First-principles data

Crystal & Space group & System & Method & Result \\
\hline
Cu3Ge & Pm-3m & - & r2SCAN & lowest optical phonon at the zone centre (negative if imaginary) 139.5 cm⁻¹; mean linear thermal expansion coefficient at 300 K 18.48 10⁻⁶/K; mean Grüneisen parameter at 300 K 2.450; heat capacity at constant pressure at 300 K 100.20 J/(mol K); entropy at 298.15 K 142.60 J/(mol K) \\
Sc$_2$NiZn$_{16}$ & R3m, #160 & - & r2SCAN & energy above hull 23 meV/atom; cohesive energy 2.12 eV/atom; states at Fermi level 0.37 per eV per atom; unenhanced Sommerfeld coefficient 16.5 mJ/(mol K²); density 7.12 g/cm³ \\
HfNbC$_2$ & R-3m, #166 & +2% equibiaxial strain in (11-20) & PBEsol+DMFT & electronic heat capacity coefficient γ 3.424 mJ/(mol K²) \\
C12H12CdCl2N2O2 & P-1 & - & r²SCAN+rVV10 & vibrational entropy (50 K) 37 J/(mol K); vibrational entropy (100 K) 112 J/(mol K); vibrational entropy (200 K) 242 J/(mol K); vibrational entropy (298 K) 344 J/(mol K); vibrational entropy (600 K) 617 J/(mol K); vibrational entropy (1000 K) 899 J/(mol K) \\
Ba$_6$P$_3$O & Cmc2$_1$, #36 & - & r²SCAN+rVV10 & isochoric heat capacity (50 K) 119 J/(mol K); isochoric heat capacity (100 K) 188 J/(mol K); isochoric heat capacity (200 K) 229 J/(mol K); isochoric heat capacity (298 K) 240 J/(mol K); isochoric heat capacity (600 K) 247 J/(mol K); isochoric heat capacity (1000 K) 249 J/(mol K) \\
ordered LaIr$_2$Sb$_{0.5}$As$_{1.5}$ & P-4m2, #115 & - & r2SCAN & energy above hull 91 meV/atom; cohesive energy 5.55 eV/atom; states at Fermi level 0.44 per eV per atom; unenhanced Sommerfeld coefficient 5.25 mJ/(mol K²); density 11.9 g/cm³; formation energy with spin-orbit coupling -0.788 eV/atom \\
Co$_2$Pt$_3$Cu & P4/mmm, #123 & - & PBEsol+DMFT & electronic heat capacity coefficient γ 104.16 mJ/(mol K²) \\
ZrNi$_2$Cu & Pmmn, #59 & - & r2SCAN & energy above hull 43 meV/atom; cohesive energy 5.04 eV/atom; states at Fermi level 0.48 per eV per atom; unenhanced Sommerfeld coefficient 4.52 mJ/(mol K²); density 8.50 g/cm³ \\
Mg$_7$Sb & Fm-3m, #225 & - & r2SCAN & energy above hull 81 meV/atom; cohesive energy 1.90 eV/atom; states at Fermi level 0.37 per eV per atom; unenhanced Sommerfeld coefficient 6.88 mJ/(mol K²); density 2.68 g/cm³; formation energy with spin-orbit coupling -0.080 eV/atom \\
β-MnTe$_2$O$_5$ & - & - & r²SCAN+U & isochoric heat capacity (50 K) 38.4 J/(mol K); isochoric heat capacity (100 K) 84.0 J/(mol K); isochoric heat capacity (200 K) 134.4 J/(mol K); isochoric heat capacity (298 K) 160.0 J/(mol K); isochoric heat capacity (600 K) 187.2 J/(mol K); isochoric heat capacity (1000 K) 194.4 J/(mol K) \\
Sr$_2$Pt$_2$Al & C2/c, #15 & - & r2SCAN & energy above hull 0.0 meV/atom; cohesive energy 4.68 eV/atom; states at Fermi level 0.27 per eV per atom; unenhanced Sommerfeld coefficient 3.15 mJ/(mol K²); density 8.28 g/cm³; formation energy with spin-orbit coupling -0.941 eV/atom \\
CrFe$_3$ & P6$_3$/mmc, #194 & - & PBEsol+DMFT & electronic heat capacity coefficient γ 18.692 mJ/(mol K²) \\